CoPt₂Zr(100) slab (space group I4/mmm), 7.8 Å thick layer | EAM (force field) | surface energy 2.09 J/m²
PPbTe₃(0001) slab (space group R3̄) | r2SCAN+rVV10 | surface energy 0.13 J/m²
Au₃Sb₂Sn₂(110) slab (space group C2/m), 8.1 Å thick layer | PBEsol | surface energy 0.59 J/m²
Cd2SnGeP4 (space group I-4), (103) surface | r²SCAN | surface energy 0.75 J/m²
Ru₆Sc₅Zr(001) slab (space group Immm), 13.5 Å thick layer | PBEsol | surface energy 2.05 J/m²
CaO₃₂SSc₇V₇(201̄) slab (space group Cm) | r²SCAN | surface energy 0.64 J/m²
MgPd11P2 (space group P4/mmm), (103) surface | r²SCAN | surface energy 1.59 J/m²
LuMn₆Sn₆(0001) slab (space group P6/mmm) | r²SCAN | surface energy 0.82 J/m²
InZnZr₄(110) slab (space group C2/m), 14.5 Å thick layer | HSE06 (remark: doubtful: it includes the strain energy of another functional's geometry) | surface energy 1.57 J/m²
Au₅Cr₃(010) slab (space group Cmmm) | r2SCAN+rVV10 | surface energy 1.64 J/m²
Cr₃GeN(001) slab (space group P4̄2₁m) | r²SCAN | surface energy 1.43 J/m²
Ir₃Mn(101̄4) slab (space group R3̄m) | r²SCAN | surface energy 2.25 J/m²